DFT results

With hybrid DFT (HSE06), we obtain for a (100)-oriented surface of Pb4SnTe5 (No. 139) (film thickness 9.1 Å) a computed smallest valence-to-conduction band gap at the same k-point of 1.136 eV. In experiments on Pb0.8Sn0.2Te (alloy, Fm-3m), the band gap is 0.21 eV (300 K, p-type, near-surface region, from extrapolation of capacitance curve, electrolyte capacitance-voltage).